Q: What does r²SCAN give for BaNi2SnSb (space group No. 129)?
A: The imaginary dielectric function ε_2 (interband only) at 3 eV is 8.6 and the imaginary dielectric function ε_2 (interband only) at 5 eV is 6.7.

Task: estimate the r2SCAN+rVV10 result for Cu2ScSb2O4Se2 (space group No. 139).
Answer: density of states at the Fermi level 0.17 per eV per atom